Simulation summary

compound	space group	system	theory	remark	result
K2 O5 Pu1 Rb1	Immm, orthorhombic	-	r2SCAN+U	-	ΔE_hull 0.0 meV/atom; mass density 4.90 g/cc
C3 Ge2 Si2 Sn1	P1, triclinic	-	HSE06	-	calculated E_gap 0.6 eV
Y6SiP2Te3	C2/m	-	r2SCAN+rVV10	-	elastic constant C46 -8.7 GPa
NaLiAg2Cl4	Pmn21	-	r2SCAN with spin–orbit coupling	-	spin splitting of the valence band 0.00 meV; conduction-electron spin splitting 0.00 meV
rhombohedral GaF₃	-	point defect v_F	r2SCAN with HSE06 band edges	-	emission bandwidth at room temperature for hole capture by a center of charge -1 0.95 eV
Pt2AgZn3	P4/mmm	-	r2SCAN	-	reflectivity at 450 nm 48 %; reflectivity at 550 nm 61 %; reflectivity at 633 nm 68 %; reflectivity at 650 nm 69 %
Ag1 Cu1 In2 Se2 Te2	C2, monoclinic	neutral point defect Seᵢ, pure-element reservoirs, 32-atom supercell	PBEsol	-	formation energy 1.1 eV
half-Heusler ZrRhBi	-	+2% biaxial strain in (001), no Poisson relaxation	HSE06	-	calculated E_gap 1.2 eV
Sr2Al2Si2PN5	P1	-	PBEsol	-	lowest zone-center optical phonon frequency (negative if imaginary) 95.15 cm⁻¹; average high-frequency dielectric constant 5.911; polarization-averaged long-wavelength refractive index 2.431
La2 N1 O1	P3̄m1, trigonal	-	r2SCAN	-	orbital-resolved DOS at E_F for La 5d (eV⁻¹ per La atom) 0.68; orbital-resolved DOS at E_F for La 4f (eV⁻¹ per La atom) 0.098; orbital-resolved DOS at E_F for O 2p (eV⁻¹ per O atom) 0.039; orbital-resolved DOS at E_F for N 2p (eV⁻¹ per N atom) 0.047
Br3 Cl4 Pu3	I4̄3d, cubic	-	r2SCAN+U	-	average Pu Bader charge 1.75 e; average Br Bader charge -0.72 e; average Cl Bader charge -0.77 e
Ba2 O3 Sr1	Immm, orthorhombic	point defect v_O, Wyckoff position 4j (0.5, 0, 0.15), chemical potential limit giving the lowest defect formation energy	r2SCAN with HSE06 band edges	further charges may be stable	formation energy in the +2 charge state with the Fermi level at the valence band maximum -4.68 eV; formation energy in the +1 charge state with the Fermi level at the valence band maximum -2.48 eV